Calculated properties

compound, symmetry, theory, result
Rh3Ni2Ca2B4, Fmmm, r²SCAN, Vzz at the Ca nucleus 3.35 ×10²¹ V/m²; (Vxx − Vyy)/Vzz at the Ca site 0.65; magnitude of the Ca quadrupole coupling constant 3.31 MHz; position of the highest-frequency peak in the calcium NQR spectrum 0.677 MHz; Vzz at the Ni nucleus 2.31 ×10²¹ V/m²; (Vxx − Vyy)/Vzz at the Ni site 0.07
Al3Y6O, Cmc21, r²SCAN, Vzz at the O nucleus -1.01 ×10²¹ V/m²; (Vxx − Vyy)/Vzz at the O site 0.39; magnitude of the O quadrupole coupling constant 0.626 MHz; position of the highest-frequency peak in the oxygen NQR spectrum 0.183 MHz
weberite-type TaY3O7, C2221, r²SCAN, Vzz at the Ta nucleus 29.1 ×10²¹ V/m²; (Vxx − Vyy)/Vzz at the Ta site 0.07; magnitude of the Ta quadrupole coupling constant 2227 MHz; position of the highest-frequency peak in the tantalum NQR spectrum 477 MHz
Al5Pd2Y, Immm, r²SCAN, Vzz at the Y nucleus 8.11 ×10²¹ V/m²; (Vxx − Vyy)/Vzz at the Y site 0.01; Vzz at the Pd nucleus 2.02 ×10²¹ V/m²; (Vxx − Vyy)/Vzz at the Pd site 0.97; magnitude of the Pd quadrupole coupling constant 32.3 MHz; position of the highest-frequency peak in the palladium NQR spectrum 8.59 MHz